Se substituting for Si at the NiSi(001)/Si(001) interface, 1.12×10¹⁴/cm² | r2SCAN meta-GGA (remark: a nearly equal site gives another shift; the contact is strongly strained; the reference site may not be converged; an idealized interface; this method failed its lab check) | solute segregation energy ΔE_seg referenced to a bulk-like site in Si: -1.94 eV | impurity segregation energy (interface minus bulk NiSi): -1.84 eV | impurity energy in bulk NiSi relative to bulk silicon: -0.09 eV
Cs₂NpI₅Br (space group I4mm) | r2SCAN+U | magnitude of the Br quadrupole coupling constant: 56.8 MHz | position of the highest-frequency peak in the bromine NQR spectrum: 28.4 MHz
Ca₂AuN (space group R3̄m) | r2SCAN meta-GGA | shear modulus: 33.7 GPa | elastic modulus (E): 85.4 GPa | negative ratio of transverse to axial strain: 0.27 | ρ_calc: 6.00 g cm⁻³ | incompressibility K: 61.1 GPa | universal elastic anisotropy index: 0.38
Sn₂Se₃S (space group R3̄m) | r2SCAN+rVV10 | electron effective mass for density of states calculations: 0.36 mₑ | 300 K effective density of conduction-band states N_C: 5.5e+18 cm⁻³ | ΔE to next CB: 0.18 eV | valence-band hole effective mass: 0.90 mₑ | hole density-of-states effective mass: 5.0 mₑ | N_v at 300 K: 2.8e+20 cm⁻³
ScAuSi (space group P6̄m2) | r2SCAN meta-GGA | shear modulus: 74 GPa | elastic modulus (E): 185 GPa
Cu2Ta4O11 (space group C2/c) | r2SCAN+U | shear modulus: 49 GPa | elastic modulus (E): 136 GPa
CuGaOS (space group P2₁/c), oxygen-site nitrogen | DD-RSH-CAM | (−/0) CTL above the VBM: 0.13 eV | (−/0) CTL below the CBM: 1.98 eV
RuHBrCl₆ (space group C2) | HSE06 hybrid DFT | calculated band gap: 1.60 eV
Ir(001)/HfO₂(001) (baddeleyite structure) stack | r2SCAN+rVV10 (remark: this method failed a lab check: a work of adhesion's change between two substrates) | interfacial work of separation: 2.08 J/m² | work of adhesion W_ad (at most 2γ_metal): 2.08 J/m² | equilibrium wetting angle θ_eq: 115 °
KTlPtF6 (space group P-31c) | r2SCAN meta-GGA | effective mass of electrons: 3.40 mₑ
calcium orthostannate (Ca₂SnO₄) (space group Pbam), vacancy on the calcium sublattice | r2SCAN with HSE06 band edges (remark: further charges may be stable) | (2−/−) CTL above the VBM: 1.64 eV | (2−/−) CTL below the CBM: 2.85 eV
Be₂(BO₃)F (space group R3̄c) | HSE06 hybrid DFT | electronic dielectric constant: 2.18 | refractive index (RI): 1.48 | birefringence: 0.114 | R (below E_g): 0.037 | optical polarizability: 4.79 Å³ per formula unit
Ca₂MgAsN (space group P4/mmm) | r2SCAN meta-GGA | DOS(E_F): 0.005 per eV per atom
BaLaAgTeSe₂ (space group Cmcm) | r2SCAN+rVV10 | centre of gravity of the occupied Se 4p states with respect to the top of the valence band: -1.91 eV
C₂H₄N₆O₄ (space group P1̄) | r2SCAN+rVV10 | VB1–VB2 splitting: 0.02 eV
V₃MoO₆ (space group R3) | r2SCAN meta-GGA (remark: doubtful) | softest optical mode frequency at q = 0 (negative if unstable): -209.6 cm-1
SrCaAg₂ (space group P4/mmm) | r2SCAN meta-GGA | interband ε_2 at 3 eV: 4.9 | interband ε_2 at 5 eV: 3.0
Al7P5As2 (space group R3m) | PET-OMat-S (machine-learned potential) | softest optical mode frequency at q = 0 (negative if unstable): 49.27 cm-1 | directionally averaged lattice thermal conductivity κ_L at 300 K: 41.43 W m-1 K-1 | basal-plane (⊥ c) lattice thermal conductivity at T = 300 K: 49.75 W m-1 K-1 | lattice contribution to the c-axis thermal conductivity at 300 K: 24.78 W m-1 K-1 | Tr(κ_L)/3 at 300 K with zero isotopic mass variance: 41.43 W m-1 K-1
CuPtO₂ (space group Pmna), temperature: 300 | r2SCAN+U | relative weight of four-phonon processes in the scattering of heat-conducting phonons at 300 K (r2SCAN+U Boltzmann transport): 14.3 % | MFP above which phonons contribute half of κ_L at 300 K from the Boltzmann transport equation with r²SCAN+U: 191.9 nm | Δκ_lat/κ_lat on full isotopic enrichment of every element (r2SCAN+U, 300 K): 2.4 %
Mg₆TiO₈ (space group Fm3̄m), titanium-site niobium | r2SCAN with HSE06 band edges (remark: further charges may be stable) | PL FWHM (300 K, hole capture, initial charge 0): 0.71 eV
Sc3Ir (space group Cmcm) | r2SCAN meta-GGA | Fermi velocity (RMS average): 2.40 10⁵ m/s | plasma frequency for light polarized along a: 3.31 eV | unscreened plasma frequency along b: 1.72 eV | plasma energy along the c direction: 2.44 eV
BaMg₂ZnGe (space group I4mm) | r2SCAN meta-GGA | barium electric field gradient (V_zz): 8.25 ×10²¹ V/m² | quadrupole asymmetry parameter for barium: 0.00 | magnitude of the Ba quadrupole coupling constant: 47.1 MHz | position of the highest-frequency peak in the barium NQR spectrum: 23.5 MHz | magnesium electric field gradient (V_zz): 0.90 ×10²¹ V/m² | quadrupole asymmetry parameter for magnesium: 0.32
CdZnSe₂ (space group R3m), selenium antisite on the cadmium site | r2SCAN+rVV10 with HSE06 band edges (remark: further charges may be stable) | zero-phonon line (ZPL) for electron capture at q = +1: 1.23 eV | Franck–Condon shift for electron capture at charge +1: 0.58 eV | ⟨ħω⟩ (e⁻ capture, initial q = +1): 19 meV | classical NMP barrier (e⁻ capture, initial charge state +1): 0.18 eV | luminescence peak if a centre of charge +1 captures an electron radiatively: 0.65 eV | free-to-bound emission linewidth at 300 K (electron capture in charge state +1): 0.42 eV
C₁₅H₁₇F₂NO (space group P1̄) | r2SCAN+rVV10 | effective mass of electrons: 3.70 mₑ